compound  symmetry  case  theory  result
weberite-type Ag2CoAlF7  -  O_F (next to 2 Co), 1 in 28  PBEsol  total spin moment ms of the cell 13 μ_B; maximum spin magnetic moment on a single atom 2.675 μ_B
Fr6O2IBr  P-6m2  -  PET-MAD-S 1.6+D3(BJ) (machine-learned potential)  mean atomic volume 41.4 A^3/atom